DFT results

Calculations on hexagonal AuCuY₂Si₂ [P6̄m2, No. 187] with r2SCAN meta-GGA yield a states at Fermi level with spin-orbit coupling of 0.44 per eV per atom.
With r2SCAN meta-GGA, we obtain for tetragonal IrRhFe₆ [P4/mmm, No. 123] a states at Fermi level with spin-orbit coupling of 0.30 per eV per atom and a cohesive energy with spin-orbit coupling of 5.06 eV/atom.
With r2SCAN meta-GGA, we obtain for tetragonal Ir₂TaHfCa [I4̄m2, No. 119] a states at Fermi level with spin-orbit coupling of 0.56 per eV per atom and a cohesive energy with spin-orbit coupling of 6.41 eV/atom.
Calculations on Zr4PtGa3 [Pmm2] with r2SCAN meta-GGA yield a states at Fermi level with spin-orbit coupling of 0.58 per eV per atom.
Calculations on monoclinic PaNa₂I₈ [C2/m, No. 12] with r2SCAN+rVV10 yield a states at Fermi level with spin-orbit coupling of 0.05 per eV per atom.
With r2SCAN meta-GGA, we obtain for orthorhombic InAuMg₄ [Pmmm, No. 47] a states at Fermi level with spin-orbit coupling of 0.36 per eV per atom.
With r2SCAN meta-GGA, we obtain for tetragonal AuTiZr₂O [P4/mmm, No. 123] a states at Fermi level with spin-orbit coupling of 0.49 per eV per atom.
Calculations on rhombohedral InHg [R3̄m, No. 166] with r2SCAN meta-GGA yield a states at Fermi level with spin-orbit coupling of 0.43 per eV per atom.
With r2SCAN meta-GGA, we obtain for VFe4Au [F-43m] a states at Fermi level with spin-orbit coupling of 0.65 per eV per atom.
Calculations on rhombohedral Pu₂BrCl₄ [R3̄m, No. 166] with r2SCAN+rVV10 yield a states at Fermi level with spin-orbit coupling of 1.22 per eV per atom.
Calculations on hexagonal SnPdNb [P6₃/mmc, No. 194] with r2SCAN meta-GGA yield a states at Fermi level with spin-orbit coupling of 0.83 per eV per atom.
Calculations on monoclinic PdTeSe₂ [P2/c, No. 13] with r2SCAN meta-GGA yield a states at Fermi level with spin-orbit coupling of 0.50 per eV per atom.
With r2SCAN meta-GGA, we obtain for monoclinic InPt₂La₆ [C2/m, No. 12] a states at Fermi level with spin-orbit coupling of 0.85 per eV per atom.
With r2SCAN+U, we obtain for monoclinic RhCuBi₂O₆ [P2₁/c, No. 14] a states at Fermi level with spin-orbit coupling of 0.30 per eV per atom.
With r2SCAN meta-GGA, we obtain for tetragonal ZnRh₄Ca₂Sb₃ [P4̄m2, No. 115] a states at Fermi level with spin-orbit coupling of 0.52 per eV per atom.
Calculations on tetragonal Ta₅As₄ [I4/m, No. 87] with r2SCAN meta-GGA yield a states at Fermi level with spin-orbit coupling of 0.29 per eV per atom.
With r2SCAN meta-GGA, we obtain for tetragonal Zn₃Pt₄Ni [I4/mmm, No. 139] a states at Fermi level with spin-orbit coupling of 0.34 per eV per atom and a cohesive energy with spin-orbit coupling of 4.17 eV/atom.
Calculations on tetragonal GaPt₂YGe [P4/nmm, No. 129] with r2SCAN meta-GGA yield a states at Fermi level with spin-orbit coupling of 0.44 per eV per atom.
Calculations on tetragonal AuAg₄O₄ [I4/m, No. 87] with r2SCAN meta-GGA yield a states at Fermi level with spin-orbit coupling of 0.44 per eV per atom.
With r2SCAN meta-GGA, we obtain for tetragonal Pt₃Si [I4/mcm, No. 140] a states at Fermi level with spin-orbit coupling of 0.17 per eV per atom and a cohesive energy with spin-orbit coupling of 5.49 eV/atom.
Calculations on tetragonal ZnAu₂La₃ [P4/mmm, No. 123] with r2SCAN meta-GGA yield a states at Fermi level with spin-orbit coupling of 0.75 per eV per atom.
With r2SCAN meta-GGA, we obtain for monoclinic ULi₂SeS₂ [C2/m, No. 12] a states at Fermi level with spin-orbit coupling of 0.15 per eV per atom.
With r2SCAN+rVV10, we obtain for NaTl3Sb2Te6 [C2/m] a states at Fermi level with spin-orbit coupling of 0.42 per eV per atom.
With r2SCAN meta-GGA, we obtain for monoclinic PtRh₄La₇ [Cm, No. 8] a states at Fermi level with spin-orbit coupling of 0.67 per eV per atom and a cohesive energy with spin-orbit coupling of 5.19 eV/atom.
With r2SCAN+rVV10, we obtain for orthorhombic Y₂Te₂Se [Ibam, No. 72] a states at Fermi level with spin-orbit coupling of 0.007 per eV per atom.
Calculations on orthorhombic Th₂S₃ [Pnma, No. 62] with r2SCAN meta-GGA yield a states at Fermi level with spin-orbit coupling of 0.43 per eV per atom.
Calculations on tetragonal Bi₅ZnBa₂ [I4mm, No. 107] with r2SCAN+rVV10 yield a states at Fermi level with spin-orbit coupling of 0.58 per eV per atom.
Calculations on tetragonal GaZnPt₂La [I4̄m2, No. 119] with r2SCAN meta-GGA yield a states at Fermi level with spin-orbit coupling of 0.53 per eV per atom.
With r2SCAN+rVV10, we obtain for Y6Si2SbSe3 [C2/m] a states at Fermi level with spin-orbit coupling of 0.18 per eV per atom.
Calculations on hexagonal GaCuU [P6₃/mmc, No. 194] with r2SCAN meta-GGA yield a states at Fermi level with spin-orbit coupling of 0.85 per eV per atom.
With r2SCAN meta-GGA, we obtain for tetragonal Sn₄Cu₃PtSr₂ [P4̄m2, No. 115] a states at Fermi level with spin-orbit coupling of 0.40 per eV per atom.
Calculations on orthorhombic Ag₂PtLa [Cmcm, No. 63] with r2SCAN meta-GGA yield a states at Fermi level with spin-orbit coupling of 0.40 per eV per atom.